First-principles data

Pd-Cu-In compound Pd9Cu2In [P4/mmm, no. 123] by r²SCAN -> states at the Fermi level 0.89 per eV per atom
Y-Ag-Zn compound Y4AgZn3 [P4/mmm, no. 123] by r²SCAN -> states at the Fermi level 0.84 per eV per atom
NiPtS4 [C2/m] by r2SCAN+rVV10 -> states at the Fermi level 0.24 per eV per atom
Li-Au-Zn compound Li3Au3Zn2 [Immm, no. 71] by r²SCAN -> states at the Fermi level 0.22 per eV per atom